First-principles data

formula & space group & theory & remark & result \\
\hline
Lu2Si3O9 & P-62m & r²SCAN+D3 & - & unit-cell volume 179.1 Å³; number of atoms in the cell 14 \\
Sr2Ag2CuO2Se2 & I4/mmm & GGA-PBEsol & - & unit-cell volume 316.9 Å³; number of atoms in the cell 18 \\
chalcopyrite CuAlS2 & I-42d & r2SCAN meta-GGA & - & unit-cell volume 293.7 Å³; number of atoms in the cell 16 \\
barium nickel oxide BaNiO2 & Pmmm & r²SCAN+U & - & unit-cell volume (4 atoms) 61.56 Å³; volume per atom 15.39 Å³ \\
copper rhodium oxide CuRhO2 & C2/m & PET-OMAD-S (machine-learned potential) & - & unit-cell volume 92.04 Å³; number of formula units Z 2; volume per atom 11.51 Å³ \\
silver mercury technetium fluoride Ag2HgTcF8 & P2/m & r2SCAN meta-GGA & - & unit-cell volume 190.2 Å³; number of formula units Z 1; volume per atom 15.85 Å³ \\
cesium holmium indium bromide CsHoIn2Br6 & R3 & r²SCAN+rVV10 & - & unit-cell volume (hexagonal axes, Z = 3) 1132 Å³ \\
YHo2Cs3Se6 & C2/m & GGA-PBEsol & not the ground state & unit-cell volume (Z = 2) 749.3 Å³ \\
IrSeI & C2/m & r²SCAN+rVV10 & - & unit-cell volume (Z = 4) 308.0 Å³; volume per atom 25.67 Å³ \\
lead manganese vanadium oxide PbMn3V4O12 & Im-3 & MACE-MPA-0 (machine-learned potential) & - & unit-cell volume 438.0 Å³; number of formula units Z 2 \\
Y2Zr5O10N2 & P-1 & r2SCAN meta-GGA & - & unit-cell volume 241.5 Å³; number of atoms in the cell 19; volume per atom 12.71 Å³ \\
Zr2HfPdSi4 & Pm & MACE-MPA-0 (machine-learned potential) & - & unit-cell volume 135.5 Å³; number of formula units Z 1 \\
Pt2Sn3 intermetallic & P6_3/mmc & PET-OMat-S (machine-learned potential) & - & unit-cell volume 223.5 Å³; number of formula units Z 2 \\
scandium copper silicide ScCu6Si2 & P4/mmm & r2SCAN meta-GGA & - & unit-cell volume 118.7 Å³; number of atoms in the cell 9 \\
cesium palladium telluride Cs2PdTe2 & Pbam & r2SCAN meta-GGA & - & unit-cell volume (Z = 2) 385.3 Å³; volume per atom 38.53 Å³ \\
strontium manganese tungsten oxide SrMnWO6 & P312 & BEEF-vdW & - & unit-cell volume (9 atoms) 124.7 Å³ \\